Simulation summary

PBEsol+DMFT gives MoTa$_2$Ti in Fm-3m a linear specific heat coefficient γ of 16.188 mJ/(mol K²).
PBEsol+DMFT gives SnAl$_5$Pd$_3$Ru$_3$ in Cmm2 ((001)-plane biaxial strain: -1%) a linear specific heat coefficient γ of 6.82 mJ/(mol K²).
PBEsol+DMFT gives VB3 in C2/m a linear specific heat coefficient γ of 2.208 mJ/(mol K²).
PBEsol+DMFT gives Mn$_6$GeSi in Pm-3 (remark: doubtful: the result may owe much to the strain of another method's geometry) a linear specific heat coefficient γ of 112.96 mJ/(mol K²).
PBEsol+DMFT gives the (110) facet of RhW in P4/mmm (7.7 Å thick layer) a linear specific heat coefficient γ of 5.576 mJ/(mol K²).
PBEsol+DMFT gives NiNbGe in Pnma a linear specific heat coefficient γ of 4.800 mJ/(mol K²).
PBEsol+DMFT predicts that CdPdLa$_2$Sb$_2$O$_2$ in P-4m2 has a linear specific heat coefficient γ of 5.016 mJ/(mol K²).
PBEsol+DMFT predicts that the (110) facet of Mn$_2$TaSi in Fm-3m (8.2 Å thick layer) has a linear specific heat coefficient γ of 35.432 mJ/(mol K²).
PBEsol+DMFT gives Nb2VRh in P4/mmm (+1.5% biaxial strain in the (001) plane) a linear specific heat coefficient γ of 10.220 mJ/(mol K²).
PBEsol+DMFT gives the (100) surface of W4Mo in I4/m (7.0 Å film) a linear specific heat coefficient γ of 9.920 mJ/(mol K²).
PBEsol+DMFT gives NbCoSe2 in P-4m2 (+1.2% biaxial strain in the (001) plane) a linear specific heat coefficient γ of 13.096 mJ/(mol K²).
PBEsol+DMFT predicts that FeCaSi$_2$ in Cmcm (under an applied pressure of 7.5 GPa) has a linear specific heat coefficient γ of 10.816 mJ/(mol K²).